Reported measurements

[measured] Tl (hexagonal): Sommerfeld coefficient = 1.5 mJ/(mol K²)
[measured] CeRu2Si2 (I4/mmm, ThCr2Si2 type): Sommerfeld coefficient = 360 mJ/(mol K²)
[measured] Ca (fcc): Sommerfeld coefficient = 2.9 mJ/(mol K²)
[measured] K (Im-3m, bcc): Sommerfeld coefficient = 2.08 mJ/(mol K²)